Calculated properties

Q: What does r2SCAN+rVV10 give for orthorhombic Y₂GeTe₄ (C222)?
A: The net magnetization is 0.0 μB/atom.

Task: estimate the r2SCAN+rVV10 result for AgPbPuSe3 (P21/m).
Answer: net magnetization 0.8 μB/atom

Q: What does HSE06 hybrid DFT give for tetragonal V₆Zn₅Mg₄O₂₄ (I4̄)?
A: The net magnetization is 0.0 μB/atom.

Task: estimate the r2SCAN+U result for CaCoSi2O6 (C2/c).
Answer: net magnetization 0.0 μB/atom